Computed values

r2SCAN+rVV10 gives Zr3CAs (Cmcm) a unit cell volume of 343.0 Å³, a number of formula units Z of 4 and a volume per atom of 17.15 Å³.